Calculated properties

With r²SCAN, we obtain for monoclinic SnIrS [#14] (at 600 K) a lattice thermal conductivity of 4.8 W/(m K), an isotopically pure lattice thermal conductivity of 4.9 W/(m K), a lattice thermal conductivity in 100 nm grains of 3.1 W/(m K), a lattice thermal diffusivity of 2.3 mm²/s, an isochoric heat capacity of 2.13 MJ/(m³ K) and a heat capacity weighted anharmonic linewidth percent of frequency of 1.3. With r²SCAN+rVV10, we obtain for orthorhombic vanadium pentoxide (V₂O₅) [#62] (at 300 K) a lattice thermal conductivity of 4.0 W/(m K), an isotopically pure lattice thermal conductivity of 4.0 W/(m K), a lattice thermal conductivity in 100 nm grains of 3.2 W/(m K), a lattice thermal diffusivity of 1.7 mm²/s, an isochoric heat capacity of 2.37 MJ/(m³ K) and a heat capacity weighted anharmonic linewidth percent of frequency of 2.5. When V2O5 (Pmmn) is measured, the thermal conductivity is 4.4 W/(m K) (298 K). Calculations on rhombohedral CaZrN₂ [#166] (at 600 K) with r²SCAN yield a lattice thermal conductivity (a) of 6.9 W/(m K), a lattice thermal conductivity (b) of 6.9 W/(m K) and a lattice thermal conductivity (c) of 4.1 W/(m K). With r²SCAN, we obtain for Li2SrSnS4 [I-42m] (at 300 K) a lattice thermal conductivity (a) of 2.7 W/(m K), a lattice thermal conductivity (b) of 2.7 W/(m K) and a lattice thermal conductivity (c) of 2.0 W/(m K). Calculations on cubic praseodymium zirconate (Pr₂Zr₂O₇) [#227] (at 300 K) with r²SCAN yield a lattice thermal conductivity of 1.9 W/(m K), an isotopically pure lattice thermal conductivity of 1.9 W/(m K), a lattice thermal conductivity in 100 nm grains of 1.5 W/(m K), a lattice thermal diffusivity of 0.79 mm²/s, an isochoric heat capacity of 2.35 MJ/(m³ K) and a heat capacity weighted anharmonic linewidth percent of frequency of 6.9. In experiments on it, the thermal conductivity is 1.5 W/(m K). Calculations on cubic Ba₂BiAlO₆ [#225] (at 300 K) with r²SCAN yield a lattice thermal conductivity of 5.4 W/(m K), an isotopically pure lattice thermal conductivity of 5.4 W/(m K), a lattice thermal conductivity in 100 nm grains of 4.2 W/(m K), a lattice thermal diffusivity of 2.1 mm²/s, an isochoric heat capacity of 2.57 MJ/(m³ K) and a heat capacity weighted anharmonic linewidth percent of frequency of 3.1. With r²SCAN, we obtain for orthorhombic KAgNpS₃ [#63] (at 300 K) a lattice thermal conductivity of 1.9 W/(m K), an isotopically pure lattice thermal conductivity of 1.9 W/(m K), a lattice thermal conductivity in 100 nm grains of 1.4 W/(m K), a lattice thermal diffusivity of 1.2 mm²/s, an isochoric heat capacity of 1.55 MJ/(m³ K) and a heat capacity weighted anharmonic linewidth percent of frequency of 3.6. With r²SCAN, we obtain for monoclinic BaBi₂Ga₂O₇ [#5] (at 300 K) a lattice thermal conductivity of 1.5 W/(m K), an isotopically pure lattice thermal conductivity of 1.5 W/(m K), a lattice thermal conductivity in 100 nm grains of 1.2 W/(m K), a lattice thermal diffusivity of 0.79 mm²/s, an isochoric heat capacity of 1.86 MJ/(m³ K) and a heat capacity weighted anharmonic linewidth percent of frequency of 3.2. Calculations on Gd3WO6(BO3) [P63] (at 300 K) with r²SCAN yield a lattice thermal conductivity of 2.7 W/(m K), an isotopically pure lattice thermal conductivity of 2.7 W/(m K), a lattice thermal conductivity in 100 nm grains of 2.0 W/(m K), a lattice thermal diffusivity of 1.1 mm²/s, an isochoric heat capacity of 2.47 MJ/(m³ K) and a heat capacity weighted anharmonic linewidth percent of frequency of 2.6. With r²SCAN+U, we obtain for rhombohedral CrMoO₃ [#148] (at 600 K) a lattice thermal conductivity of 15 W/(m K), an isotopically pure lattice thermal conductivity of 15 W/(m K), a lattice thermal conductivity in 100 nm grains of 8.5 W/(m K), a lattice thermal diffusivity of 4.1 mm²/s, an isochoric heat capacity of 3.52 MJ/(m³ K) and a heat capacity weighted anharmonic linewidth percent of frequency of 1.5. Calculations on PrLuO3 [Pnma] (at 300 K) with r²SCAN yield a lattice thermal conductivity of 2.6 W/(m K), an isotopically pure lattice thermal conductivity of 2.6 W/(m K), a lattice thermal conductivity in 100 nm grains of 1.9 W/(m K), a lattice thermal diffusivity of 1.1 mm²/s, an isochoric heat capacity of 2.39 MJ/(m³ K) and a heat capacity weighted anharmonic linewidth percent of frequency of 4.8. Calculations on ScWN3 [P21/m] (at 600 K) with r²SCAN yield a lattice thermal conductivity (a) of 4.8 W/(m K), a lattice thermal conductivity (b) of 9.0 W/(m K) and a lattice thermal conductivity (c) of 3.5 W/(m K). With r²SCAN, we obtain for orthorhombic lithium cuprate (Li₂CuO₂) [#71] (at 300 K) a lattice thermal conductivity of 26 W/(m K), an isotopically pure lattice thermal conductivity of 27 W/(m K), a lattice thermal conductivity in 100 nm grains of 16 W/(m K), a lattice thermal diffusivity of 8.3 mm²/s, an isochoric heat capacity of 3.15 MJ/(m³ K) and a heat capacity weighted anharmonic linewidth percent of frequency of 1.4. With r²SCAN, we obtain for cubic PbZr₃O₄F₆ [#225] (at 300 K) a lattice thermal conductivity of 2.7 W/(m K), an isotopically pure lattice thermal conductivity of 2.7 W/(m K), a lattice thermal conductivity in 100 nm grains of 2.4 W/(m K), a lattice thermal diffusivity of 0.94 mm²/s, an isochoric heat capacity of 2.86 MJ/(m³ K) and a heat capacity weighted anharmonic linewidth percent of frequency of 2.3. With r²SCAN+U, we obtain for rhombohedral molybdenum(III) oxide (Mo₂O₃) [#167] (at 300 K) a lattice thermal conductivity of 29 W/(m K), an isotopically pure lattice thermal conductivity of 30 W/(m K), a lattice thermal conductivity in 100 nm grains of 14 W/(m K), a lattice thermal diffusivity of 11 mm²/s, an isochoric heat capacity of 2.64 MJ/(m³ K) and a heat capacity weighted anharmonic linewidth percent of frequency of 0.82. With r²SCAN+rVV10, we obtain for tetragonal AgAlGeSe₄ [#82] (at 300 K) a lattice thermal conductivity of 1.9 W/(m K), an isotopically pure lattice thermal conductivity of 1.9 W/(m K), a lattice thermal conductivity in 100 nm grains of 1.1 W/(m K), a lattice thermal diffusivity of 1.2 mm²/s, an isochoric heat capacity of 1.52 MJ/(m³ K) and a heat capacity weighted anharmonic linewidth percent of frequency of 2.3.